Computed values

crystal & space group & system & method & remark & result \\
\hline
Ba$_2$CaO$_6$Pd$_3$ & #69 & nitrogen incorporated on the oxygen sublattice (N$_{\mathrm{O}}$), 16m position, fractional coordinates 0, 0.12, 0.19, growth conditions minimizing the defect's E$_f$ & r2SCAN with HSE06 band edges & - & formation energy with Fermi level at valence band top (charge 0) 3.01 eV; formation energy with Fermi level at valence band top (charge -1) 4.47 eV \\
Ag2MgSiTe4 & I-42m, #121 & Si-on-Mg antisite defect (Si_Mg), in the growth that favours it most & r2SCAN+rVV10 with HSE06 band edges & further charges may be stable & formation energy with Fermi level at valence band top (charge +1) 0.90 eV; formation energy with Fermi level at valence band top (charge 0) 1.31 eV; formation energy with Fermi level at valence band top (charge -1) 2.71 eV; formation energy with Fermi level at valence band top (charge -2) 4.01 eV \\
Rb2Li14Pb3O14 & Immm & Pb on Li's site, site 16o at 0.23 0.34 0.13, in the growth that favours it most & r2SCAN with HSE06 band edges & further charges may be stable & formation energy with Fermi level at valence band top (charge +3) -2.57 eV; formation energy with Fermi level at valence band top (charge +2) -1.20 eV \\
BaPd$_2$S$_4$ & #11 & vacant palladium site (Va$_{\mathrm{Pd}}$), at (0.52, 0.25, 0.01), Wyckoff 2e, for the growth condition that minimizes the defect's E$_f$ & r2SCAN with HSE06 band edges & further charges may be stable & formation energy with Fermi level at valence band top (charge +2) 0.85 eV; formation energy with Fermi level at valence band top (charge -1) 2.50 eV; formation energy with Fermi level at valence band top (charge -2) 3.94 eV \\